DFT results

Formula	Space group	Theory	Remark	Result
ZnGeTeO6	P312	r²SCAN	-	strongest infrared line wavenumber 539 cm-1; maximum IR mode intensity 1956 km/mol; ΣI_IR 5807 km/mol; highest polar longitudinal optical phonon frequency 746 cm-1
lead(II) hexanoate	P-1	r2SCAN+rVV10	-	electron mass 16° off the a-axis 1.6 mₑ; conduction-band effective mass at 17° to the b direction 3.1 mₑ
RbCaInBr6	P-31c	r2SCAN+rVV10	-	splitting of the top two valence bands 0.00 eV
Nb3WS6	R3	PBEsol	-	formation enthalpy -1.0 eV atom⁻¹
Sc2FeCo3	R-3m	r²SCAN	-	shear elastic modulus 42.3 GPa; Young's modulus (Y) 115 GPa; Poisson coefficient 0.36; density 6.42 g/cc; bulk modulus −V(∂P/∂V) 138 GPa; universal anisotropy 2.6
Zr3Al3C5 (0001)/MgSiAs2 (100) interface	-	r2SCAN+rVV10	this method failed a lab check: work of separation	work of separation 1.89 J/m2
TiNb3N4	Pm-3m	r²SCAN	-	formation enthalpy -1.3 eV atom⁻¹
In3V on amorphous SiO2	-	r2SCAN with HSE06 band edges	a learned potential made the glass; doubtful	Schottky barrier to the valence band 5.13 eV
SrAgCoF6	P42nm	r2SCAN+U shifted to the HSE06 gap	-	calculated onset energy in excess of the band gap Eg 0.01 eV; optical absorption edge at 10 μm⁻¹ (direct transitions only) 2.82 eV; absorption coefficient at 589 nm from direct transitions 0.00 per μm; photovoltaic efficiency limit of a 0.5 μm film from direct optical transitions 10.6 %
Sr2Ni3Al9	C2/c	r²SCAN	-	average atomic basin volume of strontium from Bader analysis 16.9 Å^3; average atomic basin volume of nickel from Bader analysis 24.5 Å^3; average atomic basin volume of aluminum from Bader analysis 14.1 Å^3
C8H13CdCl2N5O4	P-1	r2SCAN+rVV10 shifted to the HSE06 gap	-	refractive index n at 30° from [100] (λ = 589 nm) 1.60; n (λ = 589 nm, E at 58° to c) 1.84; index of refraction at 589 nm along a principal axis tilted 38° from b 1.87
Au (111)/SrSn (010) interface	-	r2SCAN+rVV10	-	work of separation 1.58 J/m2; smallest cross-interface atomic separation 2.98 Å; work function difference (Au minus SrSn) 3.10 eV